Calculated properties

According to r2SCAN, Ba$_{2}$Zn$_{2}$O$_{2}$TeSe (#156) (T = 300 K) has a lattice thermal conductivity κ$_{L}$ in the a direction of 3.4 W/m-K, a lattice contribution to the b-axis thermal conductivity of 3.4 W/m-K and a κ$_{ph}$ ∥ c of 1.8 W/m-K.